First-principles data

## Rb2VSe2S [C2/m]
r²SCAN+rVV10 results
average volume of rubidium atoms by Bader partitioning: 28.9 Å^3
average volume of vanadium atoms by Bader partitioning: 10.9 Å^3
average volume of selenium atoms by Bader partitioning: 44.5 Å^3
average volume of sulfur atoms by Bader partitioning: 32.7 Å^3

## Ag2NiGaF8 [P2/m]
r²SCAN+U results
m(Ag): 0.32 μ_B
m(Ni): 1.76 μ_B

## Y3ScAl4O12 [Pm]
r²SCAN+D3(BJ) results
calculated lowest direct band-gap energy E_dir: 5.361 eV

## ordered Hf0.5Ti0.5O2 [I4_1/a], (0 0 1) surface plane, 2 O termination above HfTi, from the bulk band edges
HSE06 results
surface electron affinity χ: 3.7 eV

## ordered Hf0.25Zr0.75P [P-3m1], 20% unlike-species pairs, P-3m1 ordering
r2SCAN results
electronic DOS in a window of about ±0.4 eV centered on the Fermi energy: 0.297 states/eV per atom
relative energy E_rel (reference: P3m1 ordering): 0.027 meV/atom

## orthorhombic Rb2PtS2(011) grown on hexagonal MoS2(0001)
r²SCAN+rVV10 results
work of separation W_sep: 0.385 J m⁻²
shortest interfacial contact distance: 3.23 Å
interface dipole barrier: -1.82 eV

## Sr2MgIn3Ga4 intermetallic [P-4m2]
r2SCAN results
In 5s electron count per atom (filled states): 1.1
indium 5s band centre (filled states only, Fermi level at zero): -6.26 eV
In 5p electron count per atom (filled states): 2.4
indium 5p band centre (filled states only, Fermi level at zero): -3.24 eV
Ga 4s electron count per atom (filled states): 1.2
gallium 4s band centre (filled states only, Fermi level at zero): -6.32 eV

## FeHfSbO6 [P4_2nm], 600 K
r²SCAN+U results
wavenumber below which vibrational modes carry 50% of the heat current: 72 cm^-1
wavenumber below which vibrational modes carry 90% of the heat current: 212 cm^-1

## MgPt9Zn2 intermetallic [P4/mmm]
r2SCAN results
resistivity–mean free path product along the worst axis: 8.61 ×10⁻¹⁶ Ω m²

## amorphous Ge11Te23Se66 (at.%)
r²SCAN+rVV10 results
remark: a learned potential made the glass
average Born dynamical charge of germanium: 2.46 e
average Born dynamical charge of selenium: -0.69 e
average Born dynamical charge of tellurium: 0.85 e

## monoclinic arsenic telluride, germanium atom occupying an arsenic lattice site, Wyckoff 4i, x = 0.29, y = 0, z = 0.86, growth conditions giving the defect its lowest formation energy
r²SCAN+rVV10 with HSE06 band edges results
remark: further charges may be stable
formation energy ΔE_f with the Fermi level at the center of the bandgap: 0.19 eV

## Ca2PbHgCl8 (calcium lead mercury chloride) [P2/m]
r²SCAN+rVV10 results
cell volume per atom: 28 Å³/atom